- MoYB4 (#55), 300 K: DFT-r2SCAN κL,a 43 W/m·K, κL,b 39 W/m·K, κL,c 49 W/m·K
- Al4VO7 (Cmcm), at 600 K: r²SCAN+U κL,a 7.0 W/m·K, κL,b 7.2 W/m·K, κL,c 9.9 W/m·K
- Sr2Sn (Pnma), at 300 K: DFT-r2SCAN lattice thermal conductivity (kL) 1.1 W/m·K, lattice thermal conductivity κ_pure of isotopically pure material 1.1 W/m·K, lattice thermal conductivity κL for 100 nm grains 0.86 W/m·K, phononic thermal diffusivity 1.0 mm²/s, isochoric volumetric heat capacity 1.06 MJ/(m³ K), heat-capacity-weighted anharmonic linewidth-to-frequency ratio in percent 2.0
- AuK2P (#63), 300 K: r²SCAN+rVV10 lattice thermal conductivity (kL) 1.4 W/m·K, lattice thermal conductivity κ_pure of isotopically pure material 1.4 W/m·K, lattice thermal conductivity κL for 100 nm grains 1.1 W/m·K, phononic thermal diffusivity 0.97 mm²/s, isochoric volumetric heat capacity 1.46 MJ/(m³ K), heat-capacity-weighted anharmonic linewidth-to-frequency ratio in percent 3.6
- Sr3BiRhO6 (R-3c), at 300 K: DFT-r2SCAN lattice thermal conductivity (kL) 3.3 W/m·K, lattice thermal conductivity κ_pure of isotopically pure material 3.3 W/m·K, lattice thermal conductivity κL for 100 nm grains 2.5 W/m·K, phononic thermal diffusivity 1.4 mm²/s, isochoric volumetric heat capacity 2.42 MJ/(m³ K), heat-capacity-weighted anharmonic linewidth-to-frequency ratio in percent 2.5
- Li6UO6 (hexalithium uranate) (#166), 300 K: DFT-r2SCAN κL,a 11 W/m·K, κL,b 11 W/m·K, κL,c 11 W/m·K
- Mg3WO6 (R-3), at 300 K: DFT-r2SCAN lattice thermal conductivity (kL) 3.6 W/m·K, lattice thermal conductivity κ_pure of isotopically pure material 3.7 W/m·K, lattice thermal conductivity κL for 100 nm grains 2.8 W/m·K, phononic thermal diffusivity 1.3 mm²/s, isochoric volumetric heat capacity 2.83 MJ/(m³ K), heat-capacity-weighted anharmonic linewidth-to-frequency ratio in percent 3.8
- CdBeS2 (Pmc21), at 300 K: DFT-r2SCAN κL,a 13 W/m·K, κL,b 9.4 W/m·K, κL,c 10 W/m·K